Computed values

Formula; Space group; Functional; Remark; Relative total energy (Pnma phase taken as zero) [meV atom⁻¹]
tin selenide; P63/mmc; DFT-LDA; doubtful: it includes the strain energy of another functional's geometry; 63.60